Calculated properties

crystal, space group, case, functional, remark, formation energy E_f [eV]
SnGe4S4Se, Cm, "neutral sulfur vacancy (site 4 of 4), 30-atom cell, from the pure elements", DFT-HSE06, doubtful: it includes the strain energy of another functional's geometry, 1.42
SrW4O12, Im-3m, "neutral hydrogen interstitial defect, 34-atom cell, from the pure elements", r²SCAN+SOC, doubtful: it includes the strain energy of another functional's geometry, 3.40
Y3AuAl3Si2, P31m, "neutral Au-on-Y antisite, 54-atom cell, from the pure elements", r²SCAN+SOC, doubtful: it includes the strain energy of another functional's geometry, 2.24
Mg5CdO6, C2/m, "neutral oxygen vacancy, O-rich", DFT-r2SCAN, -, 5.77